Computed values

orthorhombic Pt₂MoSi₃ (space group Pmc2₁, #26), biaxially strained by +1% in the (001) plane
functional: DFT-PBEsol
first-shell Mo bond distance (max.): 2.940 Å
lattice strain perpendicular to the (001) planes: -0.634 %